First-principles data

BeAl2SiP4 in Pc, monoclinic (carriers: holes) was studied in a model fitted to full electron-phonon transport (PBEsol, on bands fitted to HSE06's, with spin-orbit coupling), where its highest direction-averaged hole power factor (PF), modeled by a fit to full matrix elements equals 19 μW/(cm K²).